{"compound": "Na₄P₃", "space_group": "Cmcm, no. 63", "method": "r²SCAN", "Na-projected mean phonon frequency [cm-1]": 150, "P-projected mean phonon frequency [cm-1]": 224}
{"compound": "B20-type MnGe", "method": "r²SCAN", "Mn-projected mean phonon frequency [cm-1]": 182, "Ge-projected mean phonon frequency [cm-1]": 150}
{"compound": "BiCuSr", "space_group": "P6₃/mmc, no. 194", "method": "r²SCAN+rVV10", "Sr-projected mean phonon frequency [cm-1]": 102, "Cu-projected mean phonon frequency [cm-1]": 119, "Bi-projected mean phonon frequency [cm-1]": 83}
{"compound": "K3PtH5", "space_group": "P4/mbm", "method": "r²SCAN", "K-projected mean phonon frequency [cm-1]": 106, "Pt-projected mean phonon frequency [cm-1]": 77, "H-projected mean phonon frequency [cm-1]": 974}
{"compound": "Eu3As2S8", "space_group": "R-3c", "method": "r²SCAN+rVV10", "Eu-projected mean phonon frequency [cm-1]": 79, "As-projected mean phonon frequency [cm-1]": 218, "S-projected mean phonon frequency [cm-1]": 214}
{"compound": "AlN", "space_group": "P4₂/mnm, no. 136", "method": "r²SCAN", "Al-projected mean phonon frequency [cm-1]": 437, "N-projected mean phonon frequency [cm-1]": 623}
{"compound": "AgSiF₆", "space_group": "P1̄, no. 2", "method": "r²SCAN", "Ag-projected mean phonon frequency [cm-1]": 141, "Si-projected mean phonon frequency [cm-1]": 540, "F-projected mean phonon frequency [cm-1]": 353}
{"compound": "YPS₄", "space_group": "I4₁/acd, no. 142", "method": "r²SCAN", "Y-projected mean phonon frequency [cm-1]": 126, "P-projected mean phonon frequency [cm-1]": 421, "S-projected mean phonon frequency [cm-1]": 246}
{"compound": "Ag6CrSiO8", "space_group": "I41/amd", "method": "r²SCAN", "average phonon frequency [cm-1]": 314, "Debye temperature ΘD based on the mean phonon frequency ⟨ω⟩ [K]": 603, "maximum phonon gap width Δω_max [cm-1]": 288, "E_ZPE [meV atom⁻¹]": 58.4, "specific heat at constant volume at 298 K [J/g·K]": 0.370}
{"compound": "FeMg₁₄SrO₁₆", "space_group": "Pmmm, no. 47", "method": "r²SCAN+U", "Sr-projected mean phonon frequency [cm-1]": 216, "Mg-projected mean phonon frequency [cm-1]": 319, "Fe-projected mean phonon frequency [cm-1]": 237, "O-projected mean phonon frequency [cm-1]": 414}
{"compound": "orthorhombic Cu₂GeSe₃", "space_group": "Imm2, no. 44", "method": "r²SCAN", "average phonon frequency [cm-1]": 148, "Debye temperature ΘD based on the mean phonon frequency ⟨ω⟩ [K]": 284, "maximum phonon gap width Δω_max [cm-1]": 19, "E_ZPE [meV atom⁻¹]": 27.5, "specific heat at constant volume at 298 K [J/g·K]": 0.326, "lab value": "Debye temperature = 168 K"}
{"compound": "Al3AsSe3", "space_group": "Cm", "method": "r²SCAN+rVV10", "Al-projected mean phonon frequency [cm-1]": 309, "As-projected mean phonon frequency [cm-1]": 180, "Se-projected mean phonon frequency [cm-1]": 144}
{"compound": "MoRb₂O₄", "space_group": "C2/m, no. 12", "method": "r²SCAN", "Rb-projected mean phonon frequency [cm-1]": 82, "Mo-projected mean phonon frequency [cm-1]": 286, "O-projected mean phonon frequency [cm-1]": 403}
{"compound": "Sr2PdIrO6", "space_group": "C2/m", "method": "r²SCAN", "Sr-projected mean phonon frequency [cm-1]": 135, "Pd-projected mean phonon frequency [cm-1]": 196, "Ir-projected mean phonon frequency [cm-1]": 193, "O-projected mean phonon frequency [cm-1]": 424}
{"compound": "BaAs₂O₆", "space_group": "P3̄1m, no. 162", "method": "r²SCAN", "Ba-projected mean phonon frequency [cm-1]": 99, "As-projected mean phonon frequency [cm-1]": 316, "O-projected mean phonon frequency [cm-1]": 496}
{"compound": "KBeF3", "space_group": "P212121", "method": "r²SCAN", "K-projected mean phonon frequency [cm-1]": 123, "Be-projected mean phonon frequency [cm-1]": 720, "F-projected mean phonon frequency [cm-1]": 296}